Computed values

VO2 (P4/ncc) by r2SCAN+U and PBEsol+U → static dielectric constant 14.9 [experimental value: VO2 (monoclinic, P21/c): static permittivity 30 (low-temperature insulating phase, approximate)]
MgPt2Pd8 (P-1), neutral Pt vacancy, 33-atom cell by r2SCAN → density of states within about 0.4 eV of the Fermi level 1.222 states/eV per atom
F₂TeTh (Pmmn), -0.8% uniaxial deformation along [001] by r2SCAN → volume 19.5 Å³/atom
Cl₃La₆NiRu₂ (C2/m) by r2SCAN+rVV10 → states at the Fermi level 0.36 per eV per atom
AlHf₂Pd₂Sb (I4̄2d), As_Sb defect, in the growth regime where the defect forms most readily by r2SCAN with HSE06 band edges → formation energy with Fermi level at valence band top (charge 0) 1.14 eV
B₂BaRh₃ (P6/mmm) by r2SCAN → electrons per atom (filled shells, Ba 5p) 5.9, band centre from the Fermi level (filled shells, Ba 5p) -13.38 eV, electrons per atom (filled shells, Rh 4d) 8.3, band centre from the Fermi level (filled shells, Rh 4d) -3.11 eV, electrons per atom (filled shells, B 2p) 2.4, band centre from the Fermi level (filled shells, B 2p) -4.21 eV
Ti3Ta3Ir2 (R32) by r2SCAN (remark: metallic, and in good metals electrons carry most of the heat) → bulk over shear modulus 2.35, longitudinal sound speed 5.01 km/s, transverse sound speed 2.61 km/s, mean sound speed 2.92 km/s, Debye temperature 344 K, minimum lattice thermal conductivity 0.89 W/(m K)
Ag₃GaZn₄ (P4/mmm) by r2SCAN → absorption of a small sphere in water (400 to 700 nm) 7.9 μm²/μm³, absorption of a small sphere in water (700 to 1350 nm) 1.6 μm²/μm³